Crystal, Space group, Functional, N(E) within ~0.4 eV of EF [states/eV per atom]
BaAg8Te6, R-3, r²SCAN, 0.531